CdBeSe$_{2}$ (space group Pmc2$_{1}$, No. 26), temperature: 300 K
functional: r2SCAN
frequency at 50% cumulative lattice thermal conductivity: 35 cm-1
frequency at 90% cumulative lattice thermal conductivity: 108 cm-1

MnAlSi (space group Pnma, No. 62), temperature: 300 K
functional: r2SCAN
frequency at 50% cumulative lattice thermal conductivity: 160 cm-1
frequency at 90% cumulative lattice thermal conductivity: 310 cm-1

NiAs$_{2}$O$_{4}$ (space group P4$_{2}$/mbc, No. 135), temperature: 600 K
functional: r²SCAN+U
frequency at 50% cumulative lattice thermal conductivity: 50 cm-1
frequency at 90% cumulative lattice thermal conductivity: 235 cm-1

Sr$_{3}$Al$_{2}$N$_{4}$ (space group Pnna, No. 52), temperature: 600 K
functional: r2SCAN
frequency at 50% cumulative lattice thermal conductivity: 82 cm-1
frequency at 90% cumulative lattice thermal conductivity: 462 cm-1

TbScO3 (space group Pnma), at 600 K
functional: r2SCAN
frequency at 50% cumulative lattice thermal conductivity: 59 cm-1
frequency at 90% cumulative lattice thermal conductivity: 337 cm-1

palladium diselenide (space group P2$_{1}$/c, No. 14), temperature: 600 K
functional: r²SCAN+rVV10
frequency at 50% cumulative lattice thermal conductivity: 45 cm-1
frequency at 90% cumulative lattice thermal conductivity: 159 cm-1

Ba2FeScO6 (space group Fm-3m), at 300 K
functional: r²SCAN+U
frequency at 50% cumulative lattice thermal conductivity: 73 cm-1
frequency at 90% cumulative lattice thermal conductivity: 254 cm-1

SrNiSi2O6 (space group C2/c), at 300 K
functional: r²SCAN+U
frequency at 50% cumulative lattice thermal conductivity: 78 cm-1
frequency at 90% cumulative lattice thermal conductivity: 304 cm-1

SrNb$_{8}$O$_{14}$ (space group Pbam, No. 55), temperature: 300 K
functional: r2SCAN
frequency at 50% cumulative lattice thermal conductivity: 64 cm-1
frequency at 90% cumulative lattice thermal conductivity: 212 cm-1

lanthanum yttrium sulfide (space group P2$_{1}$/m, No. 11), temperature: 600 K
functional: r2SCAN
frequency at 50% cumulative lattice thermal conductivity: 48 cm-1
frequency at 90% cumulative lattice thermal conductivity: 136 cm-1

Cu$_{6}$SnWS$_{8}$ (space group F-43m, No. 216), temperature: 300 K
functional: r2SCAN
frequency at 50% cumulative lattice thermal conductivity: 34 cm-1
frequency at 90% cumulative lattice thermal conductivity: 60 cm-1

InGaCrF$_{6}$ (space group C2, No. 5), temperature: 300 K
functional: r²SCAN+U
frequency at 50% cumulative lattice thermal conductivity: 39 cm-1
frequency at 90% cumulative lattice thermal conductivity: 261 cm-1

platinum disulfide (space group Fd-3m, No. 227), temperature: 600 K
functional: r2SCAN
frequency at 50% cumulative lattice thermal conductivity: 50 cm-1
frequency at 90% cumulative lattice thermal conductivity: 115 cm-1

GeAsS (space group Pnna, No. 52), temperature: 300 K
functional: r²SCAN+rVV10
frequency at 50% cumulative lattice thermal conductivity: 37 cm-1
frequency at 90% cumulative lattice thermal conductivity: 87 cm-1

Zr2Si (space group I4/mcm), at 600 K
functional: r2SCAN
frequency at 50% cumulative lattice thermal conductivity: 93 cm-1
frequency at 90% cumulative lattice thermal conductivity: 130 cm-1

YAlTeO$_{6}$ (space group P-31c, No. 163), temperature: 600 K
functional: r2SCAN
frequency at 50% cumulative lattice thermal conductivity: 82 cm-1
frequency at 90% cumulative lattice thermal conductivity: 224 cm-1